First-principles data

Task: estimate the DFT-PBEsol result for Hf3 Sn1 (space group No. 194).
Answer: cell volume (8 atoms) 167.4 Å³

Task: estimate the DFT-r2SCAN result for Cu1 In1 Ni1 (space group No. 38).
Answer: unit-cell volume (Z = 4) 191.9 Å³ and volume per atom 15.99 Å³

Q: What does DFT-PBE give for Al1 Cu1 K2 P2 (space group No. 72)?
A: The unit-cell volume (24 atoms) is 538.1 Å³.

Q: What does r2SCAN+rVV10 give for Ba1 Ge1 N2 (space group No. 129)?
A: The conventional cell volume (8 atoms) is 122.3 Å³.

Task: estimate the DFT-r2SCAN result for ZrCu5 (space group F-43m).
Answer: conventional cell volume 318.7 Å³ and number of atoms in the cell 24

Task: estimate the N12 result for Y2Ir3Zn (space group R-3m).
Answer: unit-cell volume (hexagonal axes, 18 atoms) 314.4 Å³ and volume per atom 17.47 Å³

Task: estimate the MACE-MPA-0+D3(BJ) (machine-learned potential) result for Cd2 Hg4 S5 Se1 (space group No. 8).
Answer: cell volume V (24 atoms) 633.6 Å³

Q: What does r2SCAN+U give for K3V5O14 (space group P31m)?
A: The cell volume is 328.0 Å³ and the number of atoms in the cell is 22.

Task: estimate the DFT-PBEsol result for Ag1 Bi1 Cl1 P1 (space group No. 31).
Answer: cell volume (8 atoms) 185.6 Å³

Q: What does r2SCAN+SOC give for Ge1 Nb5 (space group No. 65)?
A: The volume of the unit cell is 209.7 Å³ and the number of formula units Z is 2.

Task: estimate the r2SCAN+D3(BJ)-ATM+SOC result for Hf2 Mo1 N2 Ti1 (space group No. 38).
Answer: conventional cell volume 163.3 Å³, number of formula units Z 2 and volume per atom 13.61 Å³

Q: What does DFT-r2SCAN give for Ni1 P1 Sc2 (space group No. 38)?
A: The volume of the conventional unit cell is 133.5 Å³ and the number of atoms in the cell is 8.